DFT results

[HSE] Cs₂RbMnO₄ (Imm2, No. 44): calculated band gap = 3.73 eV
[GW (G₀W₀@r²SCAN)] indium(I) tetrafluoroborate (Pnma, No. 62): calculated band gap = 7.79 eV
[r²SCAN+rVV10] C₂₄H₂₄B₂O₆ (P1̄, No. 2): calculated band gap = 3.17 eV
[HSE] PbHg₄S₄Se (R3m, No. 160), constrained to the CdHg₄S₄Se lattice: calculated band gap = 0.76 eV
[r²SCAN] Co₃Ge₄ (C2/m, No. 12): calculated band gap = 0.00 eV
[HSE] KGeNbO₅ (C2/c, No. 15): calculated band gap = 4.39 eV
[HSE] RbCu₂TaTe₄ (Ama2, No. 40): calculated band gap = 1.78 eV
[HSE] Cu₂GaSbS₄ (Pmn2₁, No. 31): calculated band gap = 1.28 eV
[G0W0 with spin-orbit coupling] uranyl oxide (C2/c, No. 15): calculated band gap = 3.79 eV [expt.: UO3 (phase not stated): band gap 2.3 eV]
[AM05] ZrRhPdAl (I4̄m2, No. 119): calculated band gap = 0.00 eV
[HSE] calcium gallium sulfide (Cccm, No. 66): calculated band gap = 3.79 eV [expt.: CaGa2S4 (orthorhombic, Fddd): band gap 4.2 eV]
[HSE] Mg₂PbSnS₄ (P2/m, No. 10): calculated band gap = 1.11 eV
[DD-RSH-CAM] MgHfIrIn (F4̄3m, No. 216): calculated band gap = 0.97 eV
[HSE] Cs₂NbF₄ (I4/mmm, No. 139): calculated band gap = 0.00 eV
[HSE] La₂SnO (P4/nmm, No. 129): calculated band gap = 0.00 eV
[r²SCAN+rVV10] MnFeSe2I (C2/m): calculated band gap = 0.22 eV
[HSE] ordered In₀.₂₅Al₀.₅Ga₀.₂₅P₀.₅Sb₀.₅ (P1, No. 1): calculated band gap = 1.73 eV
[HSE06+D3(BJ)] tantalum(IV) sulfide (R3m, No. 160), at a pressure of 6 GPa: calculated band gap = 0.00 eV
[r²SCAN] Cu₃Pd₁₃S₇ (R3m, No. 160): calculated band gap = 0.00 eV
[HSE] C₃H₁₀NBr (P2₁/m, No. 11): calculated band gap = 6.39 eV
[r²SCAN+D3(BJ)] C₉H₁₁NO₃ (P1, No. 1), at a pressure of 1 GPa: calculated band gap = 3.70 eV
[r²SCAN+rVV10] GeTeSe (C2/m, No. 12): calculated band gap = 0.00 eV
[LDA] L12 scandium trialuminide (Pm3̄m, No. 221): calculated band gap = 0.00 eV
[r²SCAN] InMoO (P3̄m1, No. 164): calculated band gap = 0.00 eV